NaZn₂AlS₄ [I4̄2m, no. 121]
functional: PBEsol
cell volume: 333.0 Å³
number of atoms in the cell: 16

ordered In₀.₅Ga₀.₅Sn [P4/mmm, no. 123]
functional: PBEsol
cell volume (4 atoms): 96.86 Å³

Nb₃N₂ [P6₃/mmc, no. 194]
functional: r²SCAN
cell volume (Z = 2): 124.1 Å³
volume per atom: 12.41 Å³

PaBO₄ [I4₁/amd, no. 141]
functional: r²SCAN
cell volume: 262.8 Å³
number of atoms in the cell: 24
volume per atom: 10.95 Å³

Ga₂CO [R3̄m, no. 166]
functional: HSE06
cell volume (hexagonal axes): 262.9 Å³
number of atoms in the cell: 24

Ca4Sc6O13 [I-43m]
functional: PBEsol
cell volume: 811.0 Å³
number of formula units Z: 2

HfRhSi [Pnma, no. 62]
functional: PBE
cell volume: 190.6 Å³
number of atoms in the cell: 12
volume per atom: 15.88 Å³

YRu [P6₃/mmc, no. 194]
functional: HSE06
cell volume: 91.19 Å³
number of atoms in the cell: 4
volume per atom: 22.80 Å³